Calculated properties

When KLiBeF4 in #173 is calculated with r2SCAN meta-GGA, the unit-cell volume is 187.5 Å³, the number of formula units Z is 2 and the volume per atom is 13.39 Å³.

When Cd2STe in #8 is calculated with DFT (PBEsol), the unit cell volume (8 atoms) is 192.8 Å³.

When LaAu in #166 is calculated with DFT (PBEsol), the volume of the conventional unit cell (hexagonal axes) is 171.3 Å³ and the number of formula units Z is 3.

We ran DFT-LDA on GeH in #166 (remark: doubtful: it relaxed to a cell whose proportions differ from the given one's by over 8%) and found that its unit cell volume (hexagonal axes) is 171.5 Å³ and its number of atoms in the cell is 12.

We ran DFT (PBE) on SrCaIrO4 in #107 and found that its unit cell volume is 191.4 Å³ and its number of atoms in the cell is 14.

When GaRhO3 in #12 is calculated with r2SCAN meta-GGA, the unit cell volume is 220.0 Å³ and the number of atoms in the cell is 20.

When AgPbBi in #12 is calculated with N12, the unit cell volume is 340.0 Å³, the number of atoms in the cell is 12 and the volume per atom is 28.34 Å³.

We ran DFT-LDA on Pt2TeS in Fmmm (remark: doubtful: it relaxed to a cell whose proportions differ from the given one's by over 8%) and found that its volume of the conventional unit cell is 669.1 Å³ and its number of formula units Z is 8.

We ran r2SCAN meta-GGA on RhSnTe2 in R-3m and found that its conventional cell volume (hexagonal axes, Z = 3) is 299.2 Å³.

We ran r2SCAN meta-GGA on Fe2CoB2 in P4/mbm and found that its cell volume is 86.70 Å³ and its number of atoms in the cell is 10.

We ran r2SCAN meta-GGA on KMo5SeS9 in #2 and found that its conventional cell volume (Z = 2) is 751.4 Å³.

We ran r2SCAN meta-GGA on Mo3FeNi2C in #227 and found that its conventional cell volume (Z = 16) is 1359 Å³ and its volume per atom is 12.13 Å³.

We ran optB88-vdW on theta-TaN in P-6m2 and found that its conventional cell volume is 21.70 Å³ and its number of formula units Z is 1.

When TlRh5S8 in #12 is calculated with r2SCAN meta-GGA, the cell volume (Z = 2) is 523.0 Å³.

When Co8Ge5Si3 in #146 is calculated with LAK, the unit cell volume (hexagonal axes, 48 atoms) is 565.1 Å³.

When CuAuRe2O8 in #82 is calculated with DFT (PBEsol), the conventional cell volume is 308.4 Å³ and the number of atoms in the cell is 24.